Simulation summary

## SiO2 (No. 64)
r2SCAN results
unit cell volume (48 atoms): 824.2 Å³
volume per atom: 17.17 Å³

## Co2NiGe2 (Pmma)
revTPSS results
unit cell volume: 120.9 Å³
number of formula units Z: 2